Within r2SCAN, Rh4Zn3Sn (P4/mmm) (remark: metallic, and in good metals electrons carry most of the heat) is found to have a bulk over shear modulus of 2.24, a longitudinal sound speed of 5.38 km/s, a transverse sound speed of 2.85 km/s, a mean sound speed of 3.18 km/s, a Debye temperature of 393 K and a minimum lattice thermal conductivity of 1.1 W/(m K). Within r2SCAN, HfNb3Sn2C2 (P3m1) (remark: metallic, and in good metals electrons carry most of the heat) is found to have a bulk over shear modulus of 2.14, a longitudinal sound speed of 5.41 km/s, a transverse sound speed of 2.90 km/s, a mean sound speed of 3.24 km/s, a Debye temperature of 381 K and a minimum lattice thermal conductivity of 0.97 W/(m K). Within r2SCAN+rVV10, BaAgAuGeSe4 (C2) is found to have a bulk over shear modulus of 2.88, a longitudinal sound speed of 2.89 km/s, a transverse sound speed of 1.41 km/s, a mean sound speed of 1.58 km/s, a Debye temperature of 157 K and a minimum lattice thermal conductivity of 0.35 W/(m K). BaCoAl6 (P4/mmm) was studied in r2SCAN (remark: metallic, and in good metals electrons carry most of the heat), where its bulk over shear modulus equals 1.55, its longitudinal sound speed equals 6.04 km/s, its transverse sound speed equals 3.56 km/s, its mean sound speed equals 3.94 km/s, its Debye temperature equals 434 K and its minimum lattice thermal conductivity equals 1.0 W/(m K). Y2ScSb2 (yttrium scandium antimonide) (P4/mbm) was studied in r2SCAN+rVV10 (remark: metallic, and in good metals electrons carry most of the heat), where its bulk over shear modulus equals 1.51, its longitudinal sound speed equals 4.80 km/s, its transverse sound speed equals 2.85 km/s, its mean sound speed equals 3.15 km/s, its Debye temperature equals 315 K and its minimum lattice thermal conductivity equals 0.66 W/(m K). Within r2SCAN, CaK2P2O7 (P21/c) is found to have a bulk over shear modulus of 1.75, a longitudinal sound speed of 5.49 km/s, a transverse sound speed of 3.13 km/s, a mean sound speed of 3.48 km/s, a Debye temperature of 423 K and a minimum lattice thermal conductivity of 1.1 W/(m K). Within r2SCAN+rVV10, UHg3Te2Cl6 (P21/c) is found to have a bulk over shear modulus of 2.52, a longitudinal sound speed of 2.26 km/s, a transverse sound speed of 1.15 km/s, a mean sound speed of 1.29 km/s, a Debye temperature of 123 K and a minimum lattice thermal conductivity of 0.26 W/(m K). Y2Cu4ZnGe3 (yttrium copper zinc germanide) (P-4m2) was studied in r2SCAN (remark: metallic, and in good metals electrons carry most of the heat), where its bulk over shear modulus equals 1.98, its longitudinal sound speed equals 5.09 km/s, its transverse sound speed equals 2.80 km/s, its mean sound speed equals 3.12 km/s, its Debye temperature equals 364 K and its minimum lattice thermal conductivity equals 0.92 W/(m K). La2Ru3Ge (R-3m) was studied in r2SCAN (remark: metallic, and in good metals electrons carry most of the heat), where its bulk over shear modulus equals 4.23, its longitudinal sound speed equals 4.31 km/s, its transverse sound speed equals 1.83 km/s, its mean sound speed equals 2.07 km/s, its Debye temperature equals 231 K and its minimum lattice thermal conductivity equals 0.63 W/(m K). Hf6AlSn2 intermetallic (P-62m) was studied in r2SCAN (remark: metallic, and in good metals electrons carry most of the heat), where its bulk over shear modulus equals 1.84, its longitudinal sound speed equals 4.26 km/s, its transverse sound speed equals 2.39 km/s, its mean sound speed equals 2.66 km/s, its Debye temperature equals 285 K and its minimum lattice thermal conductivity equals 0.65 W/(m K). Within r2SCAN, MoRh6In (P4/mmm) (remark: metallic, and in good metals electrons carry most of the heat) is found to have a bulk over shear modulus of 1.98, a longitudinal sound speed of 5.88 km/s, a transverse sound speed of 3.23 km/s, a mean sound speed of 3.60 km/s, a Debye temperature of 439 K and a minimum lattice thermal conductivity of 1.2 W/(m K). Within r2SCAN, HfPd3In2 intermetallic (Cmmm) (remark: metallic, and in good metals electrons carry most of the heat) is found to have a bulk over shear modulus of 3.07, a longitudinal sound speed of 4.09 km/s, a transverse sound speed of 1.95 km/s, a mean sound speed of 2.19 km/s, a Debye temperature of 250 K and a minimum lattice thermal conductivity of 0.65 W/(m K).